Formula; Space group; Method; Result
Ca₂MgSn₅; Pbam, orthorhombic; r2SCAN; "ΔE_hull 80 meV per atom; cohesive energy 3.15 eV atom⁻¹; total density of states (TDOS) at EF 0.42 per eV per atom; band value of the electronic specific heat coefficient 7.84 mJ/(mol K²); D_calc 5.57 g/cc; SOC-corrected formation energy -0.380 eV atom⁻¹"
Hf4MnIn; C2/c; r2SCAN; "ΔE_hull 115 meV per atom; cohesive energy 5.24 eV atom⁻¹; total density of states (TDOS) at EF 0.84 per eV per atom; band value of the electronic specific heat coefficient 11.82 mJ/(mol K²); D_calc 11.62 g/cc; SOC-corrected formation energy -0.061 eV atom⁻¹"
NaPt2Ga2; P4/mbm; r2SCAN; "ΔE_hull 0.0 meV per atom; cohesive energy 4.29 eV atom⁻¹; total density of states (TDOS) at EF 0.25 per eV per atom; band value of the electronic specific heat coefficient 3.00 mJ/(mol K²); D_calc 11.38 g/cc; SOC-corrected formation energy -0.636 eV atom⁻¹"
TaVGaC; P-3m1, trigonal; r2SCAN; "ΔE_hull 27 meV per atom; cohesive energy 6.33 eV atom⁻¹; total density of states (TDOS) at EF 0.48 per eV per atom; band value of the electronic specific heat coefficient 4.52 mJ/(mol K²); D_calc 9.97 g/cc; SOC-corrected formation energy -0.558 eV atom⁻¹"
Y3Rh2Pt; P4/mmm; r2SCAN; "ΔE_hull 26 meV per atom; cohesive energy 5.83 eV atom⁻¹; total density of states (TDOS) at EF 0.52 per eV per atom; band value of the electronic specific heat coefficient 7.38 mJ/(mol K²); D_calc 9.09 g/cc; SOC-corrected formation energy -0.992 eV atom⁻¹"
Sc₂Co₅GaB₂; P4/mbm, tetragonal; r2SCAN; "ΔE_hull 0.0 meV per atom; cohesive energy 5.16 eV atom⁻¹; total density of states (TDOS) at EF 0.22 per eV per atom; band value of the electronic specific heat coefficient 5.3 mJ/(mol K²); D_calc 7.13 g/cc"
Pd₆BP; R-3, rhombohedral; r2SCAN; "ΔE_hull 34 meV per atom; cohesive energy 4.63 eV atom⁻¹; total density of states (TDOS) at EF 0.47 per eV per atom; band value of the electronic specific heat coefficient 8.80 mJ/(mol K²); D_calc 9.80 g/cc"
V₅WRh₂; Amm2, orthorhombic; r2SCAN; "ΔE_hull 78 meV per atom; cohesive energy 5.53 eV atom⁻¹; total density of states (TDOS) at EF 0.93 per eV per atom; band value of the electronic specific heat coefficient 17.52 mJ/(mol K²); D_calc 9.81 g/cc; SOC-corrected formation energy -0.250 eV atom⁻¹"